First-principles data

PET-MAD-S 1.6 (machine-learned potential) run on LaRh₃B₂ [P6/mmm, No. 191] finished: conventional cell volume = 81.78 Å³, number of formula units Z = 1
r2SCAN+U run on La₂CoRuO₆ [R-3, No. 148] finished: unit-cell volume (hexagonal axes) = 371.1 Å³, number of formula units Z = 3
PBE run on CdTe [Cmcm, No. 63] finished: volume of the conventional unit cell (Z = 4) = 327.4 Å³
vdW-DF3-opt1 run on TlAgAlF₅ [Imm2, No. 44] finished: volume of the conventional unit cell (16 atoms) = 272.3 Å³
SevenNet-l3i5 (machine-learned potential) run on IrN₂ [Pnnm, No. 58] finished: cell volume V (6 atoms) = 56.08 Å³
LDA run on TiZn2Sn [P4/mmm] finished: unit cell volume = 62.42 Å³, number of atoms in the cell = 4
PBEsol run on ordered Ga₀.₂₅Al₀.₇₅As₀.₇₅Sb₀.₂₅ [Amm2, No. 38] finished: unit cell volume = 389.5 Å³, number of atoms in the cell = 16, volume per atom = 24.35 Å³
r2SCAN run on SrAs₂O₆ [P-31m, No. 162] finished: unit cell volume = 112.2 Å³, number of formula units Z = 1
MACE-MPA-0 (machine-learned potential) run on TaO₂ [I4₁/a, No. 88] finished: unit cell volume (Z = 16) = 572.3 Å³
SCAN run on Cs₂NaAgF₆ [I4/mmm, No. 139] finished: cell volume = 346.7 Å³, number of formula units Z = 2
CHGNet 0.3.0 (machine-learned potential) run on RbGeI3 [Pm-3m] finished: cell volume (5 atoms) = 215.7 Å³
PET-MAD (a learned potential that was trained on r2SCAN), at its own relaxed structure and not DFT's run on NbN [Fm-3m, No. 225] finished: unit-cell volume = 86.32 Å³, number of formula units Z = 4, volume per atom = 10.79 Å³
r2SCAN run on L12 YbPd₃ finished: conventional cell volume (4 atoms) = 67.72 Å³
r2SCAN run on HfTi₂N₃ [Immm, No. 71] finished: unit cell volume = 123.4 Å³, number of formula units Z = 2
vdW-DF3-opt1 run on TaCu [R-3m, No. 166] finished: cell volume (hexagonal axes, 6 atoms) = 90.24 Å³
HSE12s run on Ta₂W₄Nb [R-3m, No. 166] finished: unit cell volume (hexagonal axes) = 346.9 Å³, number of atoms in the cell = 21, volume per atom = 16.52 Å³
r2SCAN+D4 run on NbO₂I [Pnma, No. 62] finished: volume of the conventional unit cell = 313.1 Å³, number of formula units Z = 4, volume per atom = 19.57 Å³
r2SCAN run on ordered ZnSe₀.₈S₀.₂ [R3m, No. 160] finished: cell volume V (hexagonal axes) = 662.4 Å³, number of atoms in the cell = 30, volume per atom = 22.08 Å³
r2SCAN run on Ba₄AsSe₂I [P2/m, No. 10] finished: volume of the conventional unit cell = 312.1 Å³, number of atoms in the cell = 8, volume per atom = 39.02 Å³
Buckingham (force field) run on TiO2(B) [C2/m] finished: cell volume V = 286.5 Å³, number of atoms in the cell = 24
MACE-MPA-0 (machine-learned potential) run on Y₃ScSi₆N₈O₆ [Cm, No. 8] finished: cell volume = 567.3 Å³, number of formula units Z = 2
mBEEF run on kesterite Cu₂ZnSnSe₄ [I-4, No. 82] finished: cell volume (Z = 2) = 373.7 Å³, volume per atom = 23.36 Å³
r2SCAN run on stannite Cu₂MnSnSe₄ finished: cell volume (Z = 2) = 379.0 Å³, volume per atom = 23.69 Å³
r2SCAN run on Ti₂WSi₂Ge₄ [C2, No. 5] finished: unit-cell volume (Z = 2) = 267.7 Å³
PBEsol run on La₄Pd₂Ag₅ [P2/m, No. 10] finished: cell volume V (11 atoms) = 262.8 Å³, volume per atom = 23.89 Å³
r2SCAN run on Ta₆FeAl₂ [P-62m, No. 189] finished: conventional cell volume (Z = 1) = 149.9 Å³, volume per atom = 16.66 Å³
r2SCAN run on NiSn₆O₈ [Fm-3m, No. 225] finished: unit cell volume = 907.2 Å³, number of formula units Z = 4
SevenNet-l3i5 (machine-learned potential) run on VCoNiSi₃ [R3m, No. 160] finished: unit-cell volume (hexagonal axes, Z = 3) = 241.4 Å³
PBEsol run on La₃CuGa₂ [P4/mmm, No. 123] finished: conventional cell volume = 148.0 Å³, number of formula units Z = 1, volume per atom = 24.67 Å³
r2SCAN run on CdCr₂S₄ thiospinel finished: cell volume = 1088 Å³, number of formula units Z = 8
TPSS run on TiZrV2N4 [P3m1] finished: cell volume V = 92.73 Å³, number of formula units Z = 1, volume per atom = 11.59 Å³
r2SCAN run on body-centered cubic Pb finished: unit cell volume (2 atoms) = 62.11 Å³, volume per atom = 31.06 Å³